{"formula": "trigonal CoPt2Ni2Si4", "sg": "P3m1", "case": "(11-20) facet, 7.8 Å film", "xc": "BEEF-vdW", "WF [eV]": 5.13}
{"formula": "Fd-3m MgAl2O4(111) on I41/amd SrCu2O2(100)", "xc": "r2SCAN+rVV10", "work of interfacial separation [J/m2]": 2.80, "shortest interatomic distance across the interface [Å]": 1.72, "interfacial dipole shift [eV]": -1.00}
{"formula": "rhombohedral Rb2CePd3F12", "sg": "R-3m", "xc": "r2SCAN meta-GGA", "ΔE_hull [meV/atom]": 108, "cohesive energy (E_coh) [eV atom⁻¹]": 4.01, "density [g cm⁻³]": 4.51}
{"formula": "CaPd2PAs", "sg": "I4mm", "xc": "DFT (PBEsol)", "min. optical phonon freq. at Γ (imag. as negative) [cm-1]": 79.88, "basal-plane resistivity due to electron-phonon scattering at 300 K [μΩ-cm]": 31.94, "phonon-limited resistivity along the c axis at 300 K [μΩ-cm]": 13.46, "electron-phonon coupling constant λ": 0.473, "300 K electron mean free path [nm]": 6.525}
{"formula": "monoclinic Y4GeAsTe2", "sg": "P2/m", "xc": "r2SCAN+rVV10", "Y 4d projected DOS at the Fermi level (states/eV per Y atom)": 0.43, "Ge 4s projected DOS at the Fermi level (states/eV per Ge atom)": 0.002, "Ge 4p projected DOS at the Fermi level (states/eV per Ge atom)": 0.081, "As 4s projected DOS at the Fermi level (states/eV per As atom)": 0.002, "As 4p projected DOS at the Fermi level (states/eV per As atom)": 0.049, "Te 5s projected DOS at the Fermi level (states/eV per Te atom)": 0.002}
{"formula": "wurtzite AlN", "sg": "P63mc", "case": "temperature: 300", "lab value": "thermal conductivity 260 W/(m K) (substrate ceramic)", "xc": "r2SCAN meta-GGA", "largest eigenvalue of κ_lat (r2SCAN, phonon BTE, T = 300 K) [W/m-K]": 341.64, "isotope-pure κph at T = 300 K, averaged over directions (BTE, r2SCAN) [W/m-K]": 330.93, "proportion of heat-carrying phonon scattering due to four-phonon interactions in an r2SCAN BTE calculation at 300 K [%]": 2.1, "r2SCAN BTE mean free path Λ50 at 50% thermal conductivity accumulation at 300 K [nm]": 261.9, "κL along a at 300 K (BTE, r2SCAN) [W/m-K]": 341.64, "κph(300 K) parallel to b from the Peierls–Boltzmann equation at the r²SCAN level [W/m-K]": 341.64}
{"formula": "Ag6TcCl12", "sg": "R-3", "xc": "r2SCAN+rVV10", "mean atoms-in-molecules (AIM) charge on Ag [e]": 0.72, "mean atoms-in-molecules (AIM) charge on Tc [e]": 1.70, "mean atoms-in-molecules (AIM) charge on Cl [e]": -0.50}
{"formula": "P63/mmc Zr(0001) on R-3m Ba3V2O8(0001)", "xc": "r2SCAN+rVV10 with HSE06 band edges", "remark": "this method failed a lab check: a barrier's change between two metals on one substrate", "φBn [eV]": 0.484, "φBp [eV]": 4.86}